DFT results

Within DFT-r2SCAN, RuIrP (F-43m) (remark: metallic, and in good metals electrons carry most of the heat) is found to have a bulk-to-shear modulus ratio of 3.34, a P-wave velocity V<sub>P</sub> of 5.57 km s⁻¹, a sound velocity v<sub>T</sub> (shear mode) of 2.58 km s⁻¹, an average elastic wave velocity v<sub>m</sub> of 2.90 km s⁻¹, a Debye temperature θ<sub>D</sub> of 358 K and a minimum phonon thermal conductivity of 1.0 W/(m K).
LiSbO<sub>3</sub> (Pnna) was studied in DFT-r2SCAN, where its bulk-to-shear modulus ratio equals 1.64, its P-wave velocity V<sub>P</sub> equals 6.23 km s⁻¹, its sound velocity v<sub>T</sub> (shear mode) equals 3.62 km s⁻¹, its average elastic wave velocity v<sub>m</sub> equals 4.01 km s⁻¹, its Debye temperature θ<sub>D</sub> equals 540 K and its minimum phonon thermal conductivity equals 1.5 W/(m K).
Within DFT-r2SCAN, Sc3HfAu4 (R-3m) (remark: metallic, and in good metals electrons carry most of the heat) is found to have a bulk-to-shear modulus ratio of 3.13, a P-wave velocity V<sub>P</sub> of 3.79 km s⁻¹, a sound velocity v<sub>T</sub> (shear mode) of 1.79 km s⁻¹, an average elastic wave velocity v<sub>m</sub> of 2.02 km s⁻¹, a Debye temperature θ<sub>D</sub> of 223 K and a minimum phonon thermal conductivity of 0.57 W/(m K).
Within DFT-r2SCAN, Ir<sub>2</sub>Zn (Cm) (remark: metallic, and in good metals electrons carry most of the heat) is found to have a bulk-to-shear modulus ratio of 2.31, a P-wave velocity V<sub>P</sub> of 4.92 km s⁻¹, a sound velocity v<sub>T</sub> (shear mode) of 2.58 km s⁻¹, an average elastic wave velocity v<sub>m</sub> of 2.88 km s⁻¹, a Debye temperature θ<sub>D</sub> of 356 K and a minimum phonon thermal conductivity of 0.97 W/(m K).
Y<sub>3</sub>Ag<sub>3</sub>Bi<sub>4</sub> (I-43d) was studied in r2SCAN+rVV10, where its bulk-to-shear modulus ratio equals 2.04, its P-wave velocity V<sub>P</sub> equals 3.56 km s⁻¹, its sound velocity v<sub>T</sub> (shear mode) equals 1.94 km s⁻¹, its average elastic wave velocity v<sub>m</sub> equals 2.16 km s⁻¹, its Debye temperature θ<sub>D</sub> equals 218 K and its minimum phonon thermal conductivity equals 0.48 W/(m K).
Within r2SCAN+rVV10, C<sub>18</sub>H<sub>12</sub>N<sub>6</sub>NiS<sub>4</sub> (P-1) is found to have a bulk-to-shear modulus ratio of 2.84, a P-wave velocity V<sub>P</sub> of 3.75 km s⁻¹, a sound velocity v<sub>T</sub> (shear mode) of 1.84 km s⁻¹, an average elastic wave velocity v<sub>m</sub> of 2.06 km s⁻¹, a Debye temperature θ<sub>D</sub> of 267 K and a minimum phonon thermal conductivity of 0.78 W/(m K).
Within DFT-r2SCAN, MnSc<sub>2</sub>Se<sub>4</sub> (C2/m) is found to have a bulk-to-shear modulus ratio of 1.78, a P-wave velocity V<sub>P</sub> of 4.55 km s⁻¹, a sound velocity v<sub>T</sub> (shear mode) of 2.58 km s⁻¹, an average elastic wave velocity v<sub>m</sub> of 2.87 km s⁻¹, a Debye temperature θ<sub>D</sub> of 300 K and a minimum phonon thermal conductivity of 0.67 W/(m K).
Measurements on Li2SO4·H2O (P21) find a longitudinal speed of sound of 5.45 km/s (single crystal, thickness direction of transducer element). Within DFT-r2SCAN, Li<sub>2</sub>SO<sub>4</sub>·H<sub>2</sub>O (P2<sub>1</sub>) is found to have a bulk-to-shear modulus ratio of 1.53, a P-wave velocity V<sub>P</sub> of 5.26 km s⁻¹, a sound velocity v<sub>T</sub> (shear mode) of 3.11 km s⁻¹, an average elastic wave velocity v<sub>m</sub> of 3.44 km s⁻¹, a Debye temperature θ<sub>D</sub> of 472 K and a minimum phonon thermal conductivity of 1.4 W/(m K).
Within DFT-r2SCAN, MnAu<sub>2</sub>Sn<sub>6</sub> (Immm) (remark: metallic, and in good metals electrons carry most of the heat) is found to have a bulk-to-shear modulus ratio of 4.54, a P-wave velocity V<sub>P</sub> of 3.12 km s⁻¹, a sound velocity v<sub>T</sub> (shear mode) of 1.29 km s⁻¹, an average elastic wave velocity v<sub>m</sub> of 1.46 km s⁻¹, a Debye temperature θ<sub>D</sub> of 149 K and a minimum phonon thermal conductivity of 0.37 W/(m K).
SrZn<sub>2</sub>AlGe (Imm2) was studied in DFT-r2SCAN (remark: metallic, and in good metals electrons carry most of the heat), where its bulk-to-shear modulus ratio equals 1.27, its P-wave velocity V<sub>P</sub> equals 4.98 km s⁻¹, its sound velocity v<sub>T</sub> (shear mode) equals 3.08 km s⁻¹, its average elastic wave velocity v<sub>m</sub> equals 3.40 km s⁻¹, its Debye temperature θ<sub>D</sub> equals 372 K and its minimum phonon thermal conductivity equals 0.84 W/(m K).
CrPO<sub>4</sub> (Pnma) was studied in r2SCAN+U, where its bulk-to-shear modulus ratio equals 1.27, its P-wave velocity V<sub>P</sub> equals 6.96 km s⁻¹, its sound velocity v<sub>T</sub> (shear mode) equals 4.31 km s⁻¹, its average elastic wave velocity v<sub>m</sub> equals 4.75 km s⁻¹, its Debye temperature θ<sub>D</sub> equals 642 K and its minimum phonon thermal conductivity equals 1.8 W/(m K).
Within DFT-r2SCAN, AgZnPS<sub>4</sub> (I-4) is found to have a bulk-to-shear modulus ratio of 2.49, a P-wave velocity V<sub>P</sub> of 4.21 km s⁻¹, a sound velocity v<sub>T</sub> (shear mode) of 2.15 km s⁻¹, an average elastic wave velocity v<sub>m</sub> of 2.41 km s⁻¹, a Debye temperature θ<sub>D</sub> of 255 K and a minimum phonon thermal conductivity of 0.60 W/(m K).
Ca<sub>2</sub>NiIrO<sub>6</sub> (P2<sub>1</sub>/c) was studied in r2SCAN+U, where its bulk-to-shear modulus ratio equals 2.21, its P-wave velocity V<sub>P</sub> equals 6.32 km s⁻¹, its sound velocity v<sub>T</sub> (shear mode) equals 3.36 km s⁻¹, its average elastic wave velocity v<sub>m</sub> equals 3.75 km s⁻¹, its Debye temperature θ<sub>D</sub> equals 497 K and its minimum phonon thermal conductivity equals 1.4 W/(m K).
NiRh5Al4 (P4/mmm) was studied in DFT-r2SCAN (remark: metallic, and in good metals electrons carry most of the heat), where its bulk-to-shear modulus ratio equals 1.94, its P-wave velocity V<sub>P</sub> equals 6.51 km s⁻¹, its sound velocity v<sub>T</sub> (shear mode) equals 3.60 km s⁻¹, its average elastic wave velocity v<sub>m</sub> equals 4.01 km s⁻¹, its Debye temperature θ<sub>D</sub> equals 506 K and its minimum phonon thermal conductivity equals 1.4 W/(m K).
Ca<sub>2</sub>Pt<sub>4</sub>CuGa<sub>3</sub> (P-4m2) was studied in DFT-r2SCAN (remark: metallic, and in good metals electrons carry most of the heat), where its bulk-to-shear modulus ratio equals 3.61, its P-wave velocity V<sub>P</sub> equals 4.01 km s⁻¹, its sound velocity v<sub>T</sub> (shear mode) equals 1.80 km s⁻¹, its average elastic wave velocity v<sub>m</sub> equals 2.03 km s⁻¹, its Debye temperature θ<sub>D</sub> equals 230 K and its minimum phonon thermal conductivity equals 0.61 W/(m K).
SrLa<sub>2</sub>Au<sub>6</sub> (P6/mmm) was studied in DFT-r2SCAN (remark: metallic, and in good metals electrons carry most of the heat), where its bulk-to-shear modulus ratio equals 5.06, its P-wave velocity V<sub>P</sub> equals 2.87 km s⁻¹, its sound velocity v<sub>T</sub> (shear mode) equals 1.14 km s⁻¹, its average elastic wave velocity v<sub>m</sub> equals 1.29 km s⁻¹, its Debye temperature θ<sub>D</sub> equals 132 K and its minimum phonon thermal conductivity equals 0.34 W/(m K).